First-principles data

- Ti2VGa (P4/mmm): r2SCAN + SOC orbital moment per V atom (M ∥ c) -0.019 μB, vanadium orbital moment m_orb for S ∥ a -0.018 μB
- ordered Hg₀.₂₅Cd₀.₇₅Te (P4̄3m): derived from AMSET without the carriers' screening of phonons (r2SCAN's bands fitted to HSE06's, with spin-orbit coupling), and from the phonons' Boltzmann equation (r2SCAN+rVV10) p-type zT_max at 600 K with κ_lat extrapolated from 300 K 0.72
- BiCuO2 (P21/m), Cu vacancy, in the growth that favours it most: r2SCAN+rVV10 with HSE06 band edges formation energy at the VBM for charge state +1 2.46 eV, formation energy at the VBM for charge state 0 1.82 eV, formation energy at the VBM for charge state -1 1.87 eV
- C₄Hf₂SiZr (R3m), in the unit cell of ZrNb₂SiC₄: PBEsol near-Fermi-level density of states (DOS, window half-width ≈ 0.2 eV) 0.172 states/eV per atom
- (011) GaRhZn₂ surface (Cmme), sites: 1: RPA, on RPBE's structures (remark: relaxed again to a volume 8% larger than its try's) E_ads(H) from the RPA -0.26 eV
- Cl₆MnPdRb (Cm): r2SCAN+U+rVV10 b-axis electron effective mass 0.057 m₀, electron effective mass along a direction 23° from [101̄] 38 m₀
- double perovskite Ca₃WO₆ (010) on tetragonal ZnSiAs₂ (110): r2SCAN+rVV10 with HSE06 band edges valence band offset ΔEv (positive if lower in the substrate) -3.76 eV, conduction band offset ΔEc (positive if lower in the substrate) -0.84 eV
- PbSe₄Sr₃ (P4/mmm), (001)-plane biaxial strain: -0.5%: WC calculated band-gap energy 1.21 eV
- hexagonal In₂S₄Zn (P6₃mc): r2SCAN+rVV10 occupied S 3p band centre relative to the VBM -3.16 eV
- Ag₂CdS₄Si (Pmn2₁), missing S atom, Wyckoff site 2a, x = 0, y = 0.39, z = 0.87: r2SCAN with HSE06 band edges number of unpaired electrons in the +2 charge state 0.00, number of unpaired electrons in the 0 charge state 0.00, number of unpaired electrons in the -1 charge state 1, number of unpaired electrons in the -2 charge state 0.00
- C₄H₇NO₂S (P2₁2₁2₁): r2SCAN+rVV10 shifted to the HSE06 gap refractive index na at 589 nm 1.73, b-axis refractive index at 589 nm 1.73, index of refraction for c-polarized light (589 nm) 1.70
- NaCl-type TbN (100) on cubic ZrO₂ (110): r2SCAN+rVV10 work per unit area to separate the interface into two free surfaces 2.50 J m-2, minimum distance across the interface d_min 2.28 Å, interface dipole -0.382 eV
- KMgGaF6 (Imma): r2SCAN F 2p PDOS per atom integrated over occupied states 5.7, occupied F 2p band centre relative to the VBM -1.61 eV
- KTl (P6₃/mmc): r2SCAN + SOC (remark: The undoped crystal's own electrons and holes change the coefficient by 10 μV/K or more up to 10²⁰ per cm³ at 300 K, up to 10²⁰ at 600 K and up to 10²⁰ at 900 K, and the second set's often at heavier doping and lower temperature too. Those values, of which some even have their sign reversed, hang on the overlap, and on giving electrons and holes the same relaxation time. r2SCAN can close a real gap) S (undoped, 300 K) 25 uV/K, S (undoped, 600 K) 10 uV/K
- Bi₆O₁₂V (R3̄): r2SCAN PDOS(EF) of bismuth 6s orbitals per eV per atom of Bi 0.24, PDOS(EF) of bismuth 6p orbitals per eV per atom of Bi 0.077, PDOS(EF) of vanadium 3d orbitals per eV per atom of V 0.11, PDOS(EF) of oxygen 2p orbitals per eV per atom of O 0.51
- CuInMo2O8 (C2/c), at 300 K: r2SCAN lattice thermal conductivity κL in the a direction 3.0 W/(m K), κL,b 1.9 W/(m K), c-axis lattice thermal conductivity 5.1 W/(m K)
- FeTiV₂ (Immm): r2SCAN (remark: metallic, and in good metals electrons carry most of the heat) K/G 2.17, vl 6.99 km/s, transverse sound velocity 3.73 km/s, mean sound speed 4.17 km/s, θD 528 K, minimum lattice thermal conductivity κ_min 1.5 W/(m K)
- BaF₇MgV (P2₁/c): HSE06 maximum absolute local magnetic moment on V (atomic-sphere integration) 1.51 μB
- C₁₀H₁₆N₄Se₃ (P2₁): r2SCAN+rVV10 E_f -0.05 eV atom⁻¹
- O₃SeSr (P2₁/m), n-type carriers: r2SCAN + SOC S at carrier concentration 1e+18 cm⁻³ and T = 300 K -624 uV/K, S at carrier concentration 1e+19 cm⁻³ and T = 300 K -427 uV/K, S at carrier concentration 1e+20 cm⁻³ and T = 300 K -239 uV/K, S at carrier concentration 1e+21 cm⁻³ and T = 300 K -93 uV/K
- Cl₆In₂SnZn (P1): r2SCAN+rVV10 conduction-band effective mass 1.90 m₀
- gamma-CuTi (P4/nmm), (100)-plane biaxial strain: +1.2%: GAM near-Fermi-level density of states (DOS, window half-width ≈ 0.2 eV) 0.647 states/eV per atom, ⟨vF⟩ 3.617 10⁵ m/s, E_strained − E_unstrained 1.793 meV per atom, avg. in-plane stress (+ = tension) 1.726 GPa
- LaSi deposited on amorphous HfO₂: r2SCAN with HSE06 band edges (remark: a learned potential made the glass; doubtful) p-type Schottky barrier height 4.50 eV
- Sc3SbTe2 (Immm): Eliashberg theory (on r2SCAN's linear response, with PBEsol's spin-orbit correction) Sommerfeld coefficient γ (r2SCAN, SOC-corrected where applicable) 12.38 mJ/(mol K²), anisotropic Migdal–Eliashberg critical temperature Tc (r²SCAN, SOC-corrected where applicable) 0.2 K, dimensionless e-ph coupling constant 0.38, superconducting transition temperature from isotropic Eliashberg theory 0.2 K, London magnetic penetration depth of the defect-free crystal (r2SCAN plus any SOC correction) 56 nm, coherence length ξ of the defect-free superconductor from r2SCAN, with any correction for spin-orbit interaction 2812 nm